crystal & space group & system & theory & remark & result & observed \\
\hline
ordered In0.2Ga0.6Al0.2P & No. 160 & on the lattice of InGa3AlAs5 & hybrid DFT (HSE06) & - & calculated energy gap 1.4 eV & - \\
Zn9Ni3Hf & No. 12 & - & DFT (r2SCAN) & - & C_abs/V of a small sphere in water (400–700 nm) 17 μm²/μm³; C_abs/V of a small sphere in water (700–1350 nm) 4.8 μm²/μm³ & - \\
MgGe2 & R-3m & - & DFT-LDA & - & average DOS within approximately ±0.2 eV of the Fermi level 0.259 states/eV per atom; mean carrier speed at the Fermi energy 8.028 10⁵ m/s; Voigt–Reuss–Hill shear modulus 27.69 GPa; VRH Young's modulus 71.33 GPa; elastic stiffness coefficient c11 100.8 GPa; elastic stiffness coefficient c12 32.45 GPa & - \\
MoTi4Ge3 & No. 140 & - & DFT (r2SCAN) & - & number of electrons in occupied 3d states per Ti atom 2.9; band center ε_3d − E_F of occupied Ti states -1.64 eV; number of electrons in occupied 4d states per Mo atom 5.3; band center ε_4d − E_F of occupied Mo states -2.54 eV; number of electrons in occupied 4s states per Ge atom 1.3; band center ε_4s − E_F of occupied Ge states -9.30 eV & - \\
Au2Rh3Ba8 & No. 12 & - & DFT (r2SCAN) & - & Ba 5d partial density of states at the Fermi level per eV per Ba atom 0.51; Rh 4d partial density of states at the Fermi level per eV per Rh atom 0.13; Au 5d partial density of states at the Fermi level per eV per Au atom 0.015 & - \\
In2Ir4LaGe4 & No. 121 & - & DFT (r2SCAN) & - & absorptive part of the interband relative permittivity at 3 eV 20; absorptive part of the interband relative permittivity at 5 eV 11 & - \\
Cu4SrAsP2 & No. 123 & - & DFT (r2SCAN) & - & ⟨ε_2^inter⟩ (800–2500 nm) 9.0 & - \\
Mn3Co2O8 & No. 31 & - & r2SCAN+U & - & formation energy -1.7 eV atom⁻¹ & - \\
Sn3Rh5 & No. 65 & - & DFT (r2SCAN) & - & volume 16 Å³/atom & - \\
ordered Sn0.5Si0.5Se2 & No. 2 & - & HSE06+D3(BJ) & - & volume 22 Å³/atom & - \\
Th3P4-type La3S4 & - & - & optB88-vdW & - & unit-cell parameter a 8.742 Å & a = 8.72 Å \\
MnCO3 & No. 13 & spins up-up-down & SCAN0 & - & magnetic moment 0.3 Bohr magnetons per atom & - \\
La5O2NS4 & No. 12 & carbon-on-oxygen substitution, site 4i at 0.5 0 0.09 & r2SCAN with HSE06 band edges & further charges may be stable & (-1/-2) level relative to the valence band maximum 1.58 eV; (-1/-2) level's depth below the conduction band minimum 0.69 eV & - \\
Zr3O3N2 & No. 63 & - & DFT (r2SCAN) & - & CBM shift per unit temperature at 300 K excluding lattice expansion -0.11 meV/K; zero-point shift ΔE_CBM excluding lattice expansion -174 meV; phonon-induced CBM shift at T = 300 K in a fixed cell -188 meV & - \\
TaYN2 & No. 166 & - & DFT (r2SCAN) & - & V_zz(N) -0.63 ×10²¹ V/m²; EFG asymmetry parameter η at the N site 0.00; absolute value of the nuclear quadrupole coupling constant of nitrogen 0.313 MHz; highest zero-field quadrupole resonance frequency of the N nuclei 0.235 MHz & - \\
Ni5Mo & No. 189 & - & vdW-DF-cx & - & volume 11 Å³/atom & - \\